formula, space group, system, method, volumetric heat capacity at constant volume [MJ/(m³ K)]
KAlP4O12, C2/m, at 600 K, r²SCAN, 2.46
CaFeSn(PO4)3, #161, at a temperature of 300 K, r2SCAN+U, 2.09
BaZn2(BO3)2, #19, at a temperature of 300 K, r²SCAN, 2.22
NZP-type TlZr2(PO4)3, -, at a temperature of 300 K, r²SCAN, 1.87
NaHF2 (sodium hydrogen difluoride), #166, at a temperature of 300 K, r²SCAN, 2.42